First-principles data

PdNiGe2 in Pmn21, #31
functional: PET-OMat-S (machine-learned potential)
volume of the conventional unit cell: 121.8 Å³
number of formula units Z: 2